r2SCAN+rVV10 run on CaLaRh (P3m1) finished: mean Bader charge on calcium atoms = 1.15 e, mean Bader charge on lanthanum atoms = 0.76 e, mean Bader charge on rhodium atoms = -1.91 e
DFT-r2SCAN run on LaPt4Zn2Al (R-3m) finished: mean Bader charge on lanthanum atoms = 1.66 e, mean Bader charge on platinum atoms = -1.24 e, mean Bader charge on zinc atoms = 0.55 e, mean Bader charge on aluminum atoms = 2.19 e
r2SCAN+rVV10 run on Ag3Sb4Te8 (C2/m) finished: mean Bader charge on silver atoms = 0.21 e, mean Bader charge on antimony atoms = 0.55 e, mean Bader charge on tellurium atoms = -0.35 e
r2SCAN+rVV10 run on La3PtBi (Pnma) finished: mean Bader charge on lanthanum atoms = 1.28 e, mean Bader charge on platinum atoms = -2.17 e, mean Bader charge on bismuth atoms = -1.67 e